| formula | space group | method | remark | result |
|---|---|---|---|---|
| melt-quenched amorphous hafnium lanthanum titanium oxide (La/(Hf+La+Ti) = 0.26, Ti/(Hf+La+Ti) = 0.14) | - | r²SCAN+rVV10 | a learned potential made the glass | density ρ 7.857 g/cc; tensile modulus 123.584 GPa; average cation coordination 6.471; bond length (mean) 2.204 angstrom; formation energy per atom -3.704 eV per atom |
| LaMn4S8 | R-3m, #166 | r²SCAN | - | density ρ 3.51 g/cc |
| Lu2TaNbO8 | P2 | GGA-PBEsol | - | density ρ 8.872 g/cc; avg. NN distance rNN 1.966 angstrom; cell parameter a 5.052 angstrom; unit-cell edge length b 5.357 angstrom; unit-cell edge length c 5.230 angstrom; lattice parameter β (conventional cell) 96.18 degrees |
| AlInGa4P2Sb4 | Cm, #8 | r²SCAN | - | density ρ 4.969 g/cc; avg. NN distance rNN 2.524 angstrom; cell parameter a 22.12 angstrom; unit-cell edge length b 4.232 angstrom; unit-cell edge length c 7.340 angstrom; lattice parameter β (conventional cell) 109.4 degrees |
| amorphous Si58Al32P10 oxide | - | r²SCAN+rVV10 | a learned potential made the glass | density ρ 2.44 g/cc |
| Cr6PdGa | Pm-3, #200 | r²SCAN | doubtful | density ρ 8.429 g/cc; avg. NN distance rNN 2.254 angstrom |
| Y6CrGe | P2_1/m, #11 | r²SCAN | - | density ρ 4.72 g/cc; cohesive energy Ec 4.23 eV per atom; DOS at the Fermi level 0.682 per eV per atom |
| Ni2RhGe3 | Cmmm, #65 | r²SCAN | - | density ρ 8.24 g/cc; energy above the convex hull of competing phases 89 meV atom⁻¹; cohesive energy Ec 4.66 eV per atom; DOS at the Fermi level 0.46 per eV per atom |